First-principles data

crystal; symmetry; system; functional; remark; result
Ag8SF6; R-3; holes; r2SCAN + spin-orbit coupling; The undoped crystal's own electrons and holes change the coefficient by 10 μV/K or more up to 10¹⁸ per cm³ at 300 K, up to 10²⁰ at 600 K and up to 10²⁰ at 900 K, and the second set's often at heavier doping and lower temperature too. Those values, of which some even have their sign reversed, hang on the gap, and on giving electrons and holes the same relaxation time. r2SCAN usually makes a gap too narrow. HSE06 gives these bands a gap of 1.08 eV; "Seebeck coefficient α for a doping density of 1e+18/cm³ at 900 K -141 μV/K; Seebeck coefficient α for a doping density of 1e+19/cm³ at 900 K -119 μV/K; Seebeck coefficient α for a doping density of 1e+20/cm³ at 900 K 162 μV/K; Seebeck coefficient α for a doping density of 1e+21/cm³ at 900 K 178 μV/K"
antifluorite Be2Si; -; -; r2SCAN meta-GGA; -; mean atomic volume 12.3 Å³ per atom
Sn4Pd3NiSr2; P-4m2; -; r2SCAN meta-GGA; -; DOS at EF 0.49 per eV per atom
Sr5Ge3; I4/mcm; -; r2SCAN meta-GGA; -; "shear modulus μ 23 GPa; Young modulus 55 GPa"
InNiNb; F-43m; at 300 K; r2SCAN meta-GGA; -; "cubic-to-harmonic force ratio in percent at classical thermal displacements 13; 100 × τ_4ph⁻¹/τ_total⁻¹ for heat-carrying modes 4; 100 × κC/(κP + κC) 1"
2H-tungsten disulfide; P63/mmc; O–vacancy defect pair (O_S–v_S); HSE06 hybrid DFT; -; "Eb for EF at the VBM (positive means attraction) 0.04 eV; Eb for EF at midgap (positive means attraction) 0.04 eV; Eb for EF at the CBM (positive means attraction) 0.05 eV; Eb for neutral defects (positive means attraction) 0.04 eV"
ScZrSi2P2; P4mm; -; PET-MAD-S 1.6 (machine-learned potential); without LO-TO splitting; highest-frequency Γ mode without LO–TO splitting 348 cm^-1
MnCdCl4; R-3m; -; r2SCAN+U+rVV10; -; "Curie point temperature 7.3 K; magnetic ordering temperature in the mean-field approximation 21 K; Curie–Weiss temperature 21 K; magnon band width 3.4 meV"
AlCrO4H2; Pm; -; r2SCAN+U; -; calculated energy band gap 3.73 eV
(001)-oriented VAgTeO5 surface; P21/c; terminated by 2 O over V; r2SCAN meta-GGA; -; "filled surface-state level above Ev 0.12 eV; depth of empty surface states below the conduction band minimum 0.31 eV; azimuthally averaged tensile surface stress 0.7 N/m"
InBaK2As2; Pmc21; -; r2SCAN+rVV10; -; "absorption cross section per unit volume of a small sphere in water from 400 to 700 nm 11 μm²/μm³; absorption cross section per unit volume of a small sphere in water from 700 to 1350 nm 5.0 μm²/μm³"
C4H4N4O2; Pccn; -; r2SCAN+rVV10; -; "energy above hull (E_hull) 386 meV atom⁻¹; cohesive energy 4.76 eV/atom; density ρ 1.66 g cm⁻³"
beta-SeO2; Pmc21; -; optB88-vdW; -; calculated energy band gap 3.42 eV
Hf5Si3 on GaAs(110); -; -; r2SCAN with HSE06 band edges; this method failed its lab check; "n-type SBH 0.49 eV; p-type SBH 0.74 eV"
Ba2TmNbO6; Fm-3m; -; r2SCAN meta-GGA; -; incompressibility 155 GPa
SnAu4Ag2; Cmmm; -; r2SCAN meta-GGA; -; "EFG Vzz (Ag) 0.38 ×10²¹ V/m²; EFG Vzz (Sn) -3.56 ×10²¹ V/m²; EFG asymmetry (Sn) 0.37"